Calculated properties

Q: What does r²SCAN with HSE06 band edges give for a Li-on-Zn substitution in ordered Mg<sub>0.75</sub>Zn<sub>0.25</sub>O (P-43m, no. 215) (remark: further charges may be stable)?
A: The no. of unpaired e⁻ (charge 0) is 1 and the no. of unpaired e⁻ (charge -1) is 0.00.

Task: estimate the r²SCAN with HSE06 band edges result for a vacancy on the Ge sublattice in tetragonal copper cadmium germanium selenide.
Answer: no. of unpaired e⁻ (charge -2) 2

Q: What does r²SCAN with HSE06 band edges give for an In-on-Ti substitution in rutile titanium dioxide (remark: further charges may be stable)?
A: The no. of unpaired e⁻ (charge 0) is 1 and the no. of unpaired e⁻ (charge -1) is 0.00.

Task: estimate the r²SCAN with HSE06 band edges result for nitrogen at the oxygen position (N_O) in double perovskite MgO6Sr2U (site 4e at 0.18 0.21 0.46) (remark: further charges may be stable).
Answer: no. of unpaired e⁻ (charge +3) 0.00, no. of unpaired e⁻ (charge +2) 1, no. of unpaired e⁻ (charge 0) 1 and no. of unpaired e⁻ (charge -1) 0.00

Q: What does r²SCAN+rVV10 with HSE06 band edges give for a Zn-on-Se antisite defect in ordered Mg<sub>0.5</sub>Zn<sub>0.5</sub>Se (Pmc2<sub>1</sub>, no. 26) (2b (0.5, 0.34, 0.87)) (remark: further charges may be stable)?
A: The no. of unpaired e⁻ (charge +2) is 0.00, the no. of unpaired e⁻ (charge +1) is 1, the no. of unpaired e⁻ (charge 0) is 0.00 and the no. of unpaired e⁻ (charge -1) is 1.

Q: What does r²SCAN with HSE06 band edges give for a vacancy on the Ga sublattice in stannite CuZn<sub>2</sub>GaSe<sub>4</sub> (remark: further charges may be stable)?
A: The no. of unpaired e⁻ (charge +2) is 1, the no. of unpaired e⁻ (charge 0) is 1, the no. of unpaired e⁻ (charge -1) is 0.00, the no. of unpaired e⁻ (charge -2) is 1 and the no. of unpaired e⁻ (charge -3) is 0.00.

Q: What does r²SCAN with HSE06 band edges give for a Ni-on-Mg substitution in MgCuAs (P4/nmm, no. 129)?
A: The no. of unpaired e⁻ (charge 0) is 2, the no. of unpaired e⁻ (charge -1) is 1 and the no. of unpaired e⁻ (charge -2) is 0.00.

Task: estimate the r²SCAN+rVV10 with HSE06 band edges result for a Li-on-Ca substitution in Ba<sub>2</sub>CaBi<sub>2</sub> (Cmc2<sub>1</sub>, no. 36).
Answer: no. of unpaired e⁻ (charge 0) 1 and no. of unpaired e⁻ (charge -1) 0.00

Q: What does r²SCAN+rVV10 with HSE06 band edges give for Zr on Ge's site in alpha-GeTe (R3m) (remark: further charges may be stable)?
A: The no. of unpaired e⁻ (charge +2) is 0.00 and the no. of unpaired e⁻ (charge +1) is 1.

Q: What does r²SCAN with HSE06 band edges give for a native Mg interstitial in Mg<sub>5</sub>CdO<sub>6</sub> (C2/m, no. 12) (remark: further charges may be stable)?
A: The no. of unpaired e⁻ (charge +2) is 0.00 and the no. of unpaired e⁻ (charge +1) is 1.

Task: estimate the r²SCAN with HSE06 band edges result for a Li-on-Sr substitution in Sr<sub>3</sub>Sc<sub>2</sub>O<sub>6</sub> (I4/mmm, no. 139) (Wyck. 4e, frac. coords [0, 0, 0.18]) (remark: further charges may be stable).
Answer: no. of unpaired e⁻ (charge 0) 1 and no. of unpaired e⁻ (charge -1) 0.00